crystal & symmetry & functional & volume of the conventional unit cell (5 atoms) [Å³] \\
\hline
WCr2PtC & P4/mmm & DFT-HSE06 & 64.38 \\